DFT results

We ran r2SCAN with HSE06 band edges on N vacancy in Tb3ONSe2 (C2/m) (in the growth that favours it most) (remark: further charges may be stable) and found that its defect formation energy at the valence band maximum (q = +3) is -3.89 eV, its defect formation energy at the valence band maximum (q = +2) is -2.88 eV and its defect formation energy at the valence band maximum (q = +1) is -1.11 eV.
We ran r2SCAN with HSE06 band edges on a Fe-on-Zr substitution (Fe_Zr) in Sr2ZrO4 (Pbam) (in the growth environment that most promotes this defect) (remark: further charges may be stable) and found that its defect formation energy at the valence band maximum (q = -1) is 3.48 eV and its defect formation energy at the valence band maximum (q = -2) is 7.04 eV.
When Al on Ge's site in Ag2GeTeS2 (Imm2) (in the growth that favours it most) is calculated with r2SCAN+rVV10 with HSE06 band edges, the defect formation energy at the valence band maximum (q = 0) is 1.32 eV and the defect formation energy at the valence band maximum (q = -1) is 1.36 eV.
We ran r2SCAN+rVV10 with HSE06 band edges on a Se vacancy (V_Se) in MgZnSe2 (I-42d) (in the growth environment that most promotes this defect) and found that its defect formation energy at the valence band maximum (q = +2) is -0.63 eV, its defect formation energy at the valence band maximum (q = +1) is 1.10 eV, its defect formation energy at the valence band maximum (q = 0) is 2.49 eV, its defect formation energy at the valence band maximum (q = -1) is 5.36 eV and its defect formation energy at the valence band maximum (q = -2) is 8.68 eV.
We ran r2SCAN+rVV10 with HSE06 band edges on a Sc vacancy (V_Sc) in ScInS3 (Cmc21) (in the growth environment that most promotes this defect) (remark: further charges may be stable) and found that its defect formation energy at the valence band maximum (q = +3) is 1.91 eV, its defect formation energy at the valence band maximum (q = +1) is 1.92 eV, its defect formation energy at the valence band maximum (q = 0) is 2.83 eV, its defect formation energy at the valence band maximum (q = -1) is 3.42 eV, its defect formation energy at the valence band maximum (q = -2) is 4.61 eV and its defect formation energy at the valence band maximum (q = -3) is 5.88 eV.
We ran r2SCAN with HSE06 band edges on interstitial Sc (Sc_i) in Sc6MoO12 (R-3) (in the growth environment that most promotes this defect) (remark: further charges may be stable) and found that its defect formation energy at the valence band maximum (q = +3) is -5.30 eV and its defect formation energy at the valence band maximum (q = +2) is -2.30 eV.
When a N-on-O substitution (N_O) in orthorhombic perovskite YGaO3 (Wyckoff 8d, x = 0.2, y = 0.55, z = 0.7, optimal growth conditions for forming this defect) is calculated with r2SCAN with HSE06 band edges, the defect formation energy at the valence band maximum (q = +3) is -1.72 eV, the defect formation energy at the valence band maximum (q = 0) is 2.77 eV and the defect formation energy at the valence band maximum (q = -1) is 5.16 eV.
We ran r2SCAN with HSE06 band edges on N on Si's site in hexagonal WSi2 (P6222) (in the growth that favours it most) and found that its defect formation energy at the valence band maximum (q = -3) is 4.77 eV.
When P on Si's site in Ru2HfSi (Fm-3m) (in the growth that favours it most) is calculated with r2SCAN with HSE06 band edges, the defect formation energy at the valence band maximum (q = +1) is 1.30 eV and the defect formation energy at the valence band maximum (q = 0) is 2.13 eV.
We ran r2SCAN with HSE06 band edges on a F-on-O substitution (F_O) in Ba4SrO5 (I4/m) (2b site (0, 0, 0.5), under growth conditions most favorable to the defect) (remark: further charges may be stable) and found that its defect formation energy at the valence band maximum (q = +1) is -3.04 eV.
We ran r2SCAN with HSE06 band edges on a Br-on-Se substitution (Br_Se) in wurtzite zinc monoselenide (in the growth environment that most promotes this defect) and found that its defect formation energy at the valence band maximum (q = +1) is -0.99 eV, its defect formation energy at the valence band maximum (q = 0) is 1.44 eV and its defect formation energy at the valence band maximum (q = -1) is 4.36 eV.
When interstitial Sn (Sn_i) in pyrochlore lutetium stannate (in the growth environment that most promotes this defect) is calculated with r2SCAN with HSE06 band edges (remark: further charges may be stable), the defect formation energy at the valence band maximum (q = +4) is -4.82 eV and the defect formation energy at the valence band maximum (q = 0) is 8.02 eV.
When Cd on the Al site (Cd_Al) in AgCd2AlS4 (I-42m) (in the growth environment that most promotes this defect) is calculated with r2SCAN with HSE06 band edges (remark: further charges may be stable), the defect formation energy at the valence band maximum (q = +1) is 1.66 eV, the defect formation energy at the valence band maximum (q = 0) is 1.32 eV and the defect formation energy at the valence band maximum (q = -1) is 1.96 eV.
When interstitial O (O_i) in PbSb2O6-type calcium metaantimonate (P-31m) (in the growth environment that most promotes this defect) is calculated with r2SCAN with HSE06 band edges, the defect formation energy at the valence band maximum (q = 0) is 3.12 eV, the defect formation energy at the valence band maximum (q = -1) is 7.16 eV and the defect formation energy at the valence band maximum (q = -2) is 10.79 eV.
We ran r2SCAN with HSE06 band edges on interstitial F (F_i) in Ba3Al2F12 (Pnnm) (in the growth environment that most promotes this defect) and found that its defect formation energy at the valence band maximum (q = +1) is 0.22 eV, its defect formation energy at the valence band maximum (q = 0) is 1.66 eV and its defect formation energy at the valence band maximum (q = -1) is 4.17 eV.
We ran r2SCAN+rVV10 with HSE06 band edges on a Br-on-Cl substitution (Br_Cl) in LiNb6Cl19 (Pmma) (2f site at (0.25, 0.5, 0.58), at the chemical potential limit giving the lowest defect formation energy) and found that its defect formation energy at the valence band maximum (q = 0) is 0.11 eV.
We ran r2SCAN with HSE06 band edges on a La-on-Sr substitution (La_Sr) in Sr2NbN3 (C2/c) (Wyckoff site 8f, x = 0.23, y = 0.12, z = 0.42, optimal growth conditions for forming this defect) and found that its defect formation energy at the valence band maximum (q = +1) is -2.41 eV and its defect formation energy at the valence band maximum (q = -1) is 3.48 eV.
We ran r2SCAN+rVV10 with HSE06 band edges on a F-on-S substitution (F_S) in 2H-gallium monosulfide (in the growth environment that most promotes this defect) and found that its defect formation energy at the valence band maximum (q = +1) is 0.57 eV, its defect formation energy at the valence band maximum (q = 0) is 1.77 eV and its defect formation energy at the valence band maximum (q = -1) is 3.08 eV.
When a Sn vacancy (V_Sn) in SnGeO4 (Cmmm) (in the growth environment that most promotes this defect) is calculated with r2SCAN with HSE06 band edges, the defect formation energy at the valence band maximum (q = -4) is 15.83 eV.
When a P-on-Si substitution (P_Si) in rhombohedral alite (C3S) (Wyck. 3a, frac. coords. 0 0 0.22, most defect-favoring growth limit) is calculated with r2SCAN with HSE06 band edges (remark: further charges may be stable; The perfect crystal gains by a distortion that a defect or a carrier set off in another calculation, so it is probably unstable at 0 K, and these numbers are for the undistorted form), the defect formation energy at the valence band maximum (q = +1) is -2.92 eV and the defect formation energy at the valence band maximum (q = -1) is 6.50 eV.
When Dy on Mo's site in DyMoO4Cl (C2/m) (in the growth that favours it most) is calculated with r2SCAN with HSE06 band edges (remark: further charges may be stable), the defect formation energy at the valence band maximum (q = 0) is 7.14 eV.
When interstitial Cu in W2O3(PO4)2 (Pnma) (in the growth that favours it most) is calculated with r2SCAN with HSE06 band edges (remark: further charges may be stable), the defect formation energy at the valence band maximum (q = +2) is -5.04 eV, the defect formation energy at the valence band maximum (q = +1) is -3.02 eV and the defect formation energy at the valence band maximum (q = 0) is 0.85 eV.
When a Tl-on-Pb substitution (Tl_Pb) in Pb2Ti3O8 (C2/m) (in the growth environment that most promotes this defect) is calculated with r2SCAN+rVV10 with HSE06 band edges, the defect formation energy at the valence band maximum (q = +1) is -0.29 eV and the defect formation energy at the valence band maximum (q = -1) is 1.32 eV.
We ran r2SCAN with HSE06 band edges on Sm on the Li site (Sm_Li) in Li3SmSb2 (P-3m1) (Wyck. 1a, frac. coords. 0 0 0, most defect-favoring growth limit) (remark: further charges may be stable) and found that its defect formation energy at the valence band maximum (q = +2) is 0.56 eV and its defect formation energy at the valence band maximum (q = +1) is 0.55 eV.